Calculated properties

rhombohedral ZrSHCl in R3m, neutral Cl_S, 28-atom cell; r2SCAN+D3(BJ); average outward breathing displacement of the defect's nearest neighbours 0.005 Å; displacement d_max of the most displaced host atom 0.059 Å
rhombohedral CrZr7N8 in R-3m, neutral Cr_Zr (site 1 of 4), 48-atom cell; r2SCAN meta-GGA; average outward breathing displacement of the defect's nearest neighbours -0.093 Å; displacement d_max of the most displaced host atom 0.095 Å